{"compound": "orthorhombic BaCoGa2", "space_group": "Cmcm, No. 63", "method": "DFT (r2SCAN)", "energy above the convex hull [meV/atom]": 159, "cohesive energy per atom [eV atom⁻¹]": 3.38, "density of states at the Fermi level [per eV per atom]": 0.45, "γ_band [mJ/(mol K²)]": 4.28, "theoretical density [g/cm³]": 6.14}
{"compound": "monoclinic ordered Hf1.5Zr0.5N", "space_group": "C2/m, No. 12", "method": "DFT (r2SCAN)", "energy above the convex hull [meV/atom]": 9, "cohesive energy per atom [eV atom⁻¹]": 7.08, "density of states at the Fermi level [per eV per atom]": 0.73, "γ_band [mJ/(mol K²)]": 5.19, "theoretical density [g/cm³]": 11.52, "formation energy per atom including spin-orbit coupling [eV atom⁻¹]": -1.358}
{"compound": "monoclinic Sr2CuAs2", "space_group": "C2/m, No. 12", "method": "r²SCAN+rVV10", "energy above the convex hull [meV/atom]": 62, "cohesive energy per atom [eV atom⁻¹]": 3.85, "density of states at the Fermi level [per eV per atom]": 0.04, "γ_band [mJ/(mol K²)]": 0.45, "theoretical density [g/cm³]": 5.24}
{"compound": "hexagonal Pd2Pt6Cu", "space_group": "P-6m2, No. 187", "method": "DFT (r2SCAN)", "energy above the convex hull [meV/atom]": 68, "cohesive energy per atom [eV atom⁻¹]": 5.15, "density of states at the Fermi level [per eV per atom]": 1.12, "γ_band [mJ/(mol K²)]": 23.67, "theoretical density [g/cm³]": 17.77, "formation energy per atom including spin-orbit coupling [eV atom⁻¹]": -0.018}
{"compound": "orthorhombic YCu6Al5", "space_group": "Fddd, No. 70", "method": "DFT (r2SCAN)", "energy above the convex hull [meV/atom]": 0.0, "cohesive energy per atom [eV atom⁻¹]": 4.20, "density of states at the Fermi level [per eV per atom]": 0.18, "γ_band [mJ/(mol K²)]": 5.2, "theoretical density [g/cm³]": 5.88}
{"compound": "rhombohedral AgSbTe2", "space_group": "R-3m, No. 166", "experiment": "AgSbTe2 (Fm-3m): density 7.12 g/cm³ (composition may be Ag19Sb29Te52), formation enthalpy -44.5 kJ/mol (298 K, EMF)", "method": "r²SCAN+rVV10", "energy above the convex hull [meV/atom]": 11, "cohesive energy per atom [eV atom⁻¹]": 2.84, "density of states at the Fermi level [per eV per atom]": 0.25, "γ_band [mJ/(mol K²)]": 2.32, "theoretical density [g/cm³]": 7.24, "formation energy per atom including spin-orbit coupling [eV atom⁻¹]": -0.091}
{"compound": "Na3Pt4Ge4", "space_group": "I-43m", "method": "DFT (r2SCAN)", "energy above the convex hull [meV/atom]": 0.0, "cohesive energy per atom [eV atom⁻¹]": 4.31, "density of states at the Fermi level [per eV per atom]": 0.26, "γ_band [mJ/(mol K²)]": 6.8, "theoretical density [g/cm³]": 8.51, "formation energy per atom including spin-orbit coupling [eV atom⁻¹]": -0.522}
{"compound": "tetragonal Ti2Ru3Sn", "space_group": "P4/mmm, No. 123", "method": "DFT (r2SCAN)", "energy above the convex hull [meV/atom]": 91, "cohesive energy per atom [eV atom⁻¹]": 5.87, "density of states at the Fermi level [per eV per atom]": 0.21, "γ_band [mJ/(mol K²)]": 3.00, "theoretical density [g/cm³]": 9.52, "formation energy per atom including spin-orbit coupling [eV atom⁻¹]": -0.618}
{"compound": "tetragonal HfCo2Si2", "space_group": "I4/mmm, No. 139", "method": "DFT (r2SCAN)", "energy above the convex hull [meV/atom]": 0.0, "cohesive energy per atom [eV atom⁻¹]": 5.72, "density of states at the Fermi level [per eV per atom]": 0.40, "γ_band [mJ/(mol K²)]": 4.75, "theoretical density [g/cm³]": 8.96, "formation energy per atom including spin-orbit coupling [eV atom⁻¹]": -0.687}
{"compound": "tetragonal Ag2GaSn", "space_group": "P4/mmm, No. 123", "method": "DFT (r2SCAN)", "energy above the convex hull [meV/atom]": 143, "cohesive energy per atom [eV atom⁻¹]": 2.83, "density of states at the Fermi level [per eV per atom]": 0.30, "γ_band [mJ/(mol K²)]": 2.80, "theoretical density [g/cm³]": 8.67, "formation energy per atom including spin-orbit coupling [eV atom⁻¹]": 0.137}
{"compound": "orthorhombic LaCuZn", "space_group": "Pmma, No. 51", "method": "DFT (r2SCAN)", "energy above the convex hull [meV/atom]": 15, "cohesive energy per atom [eV atom⁻¹]": 3.38, "density of states at the Fermi level [per eV per atom]": 0.74, "γ_band [mJ/(mol K²)]": 5.28, "theoretical density [g/cm³]": 6.86}
{"compound": "tetragonal BaScGa2", "space_group": "P4/mmm, No. 123", "method": "DFT (r2SCAN)", "energy above the convex hull [meV/atom]": 87, "cohesive energy per atom [eV atom⁻¹]": 3.43, "density of states at the Fermi level [per eV per atom]": 0.69, "γ_band [mJ/(mol K²)]": 6.48, "theoretical density [g/cm³]": 5.33}
{"compound": "NiCuGaAl", "space_group": "F-43m", "method": "DFT (r2SCAN)", "energy above the convex hull [meV/atom]": 82, "cohesive energy per atom [eV atom⁻¹]": 4.07, "density of states at the Fermi level [per eV per atom]": 0.22, "γ_band [mJ/(mol K²)]": 2.08, "theoretical density [g/cm³]": 7.38}
{"compound": "YMn3Si2", "space_group": "P6/mmm", "method": "DFT (r2SCAN)", "energy above the convex hull [meV/atom]": 64, "cohesive energy per atom [eV atom⁻¹]": 4.34, "density of states at the Fermi level [per eV per atom]": 0.44, "γ_band [mJ/(mol K²)]": 6.30, "theoretical density [g/cm³]": 5.42}
{"compound": "orthorhombic Sc5Zr3", "space_group": "Pmm2, No. 25", "method": "DFT (r2SCAN)", "energy above the convex hull [meV/atom]": 17, "cohesive energy per atom [eV atom⁻¹]": 4.64, "density of states at the Fermi level [per eV per atom]": 0.94, "γ_band [mJ/(mol K²)]": 17.68, "theoretical density [g/cm³]": 4.27}
{"compound": "tetragonal Sc2ZrAgO", "space_group": "P4/mmm, No. 123", "method": "DFT (r2SCAN)", "energy above the convex hull [meV/atom]": 79, "cohesive energy per atom [eV atom⁻¹]": 5.23, "density of states at the Fermi level [per eV per atom]": 0.41, "γ_band [mJ/(mol K²)]": 4.90, "theoretical density [g/cm³]": 5.94}